Task: estimate the GGA-PBEsol result for Mg6AuPd (P4/mmm).
Answer: volume of the conventional unit cell 147.0 Å³, number of formula units Z 1 and volume per atom 18.38 Å³

Task: estimate the MS2 result for AuCuSb (F-43m).
Answer: volume of the conventional unit cell 239.3 Å³ and number of formula units Z 4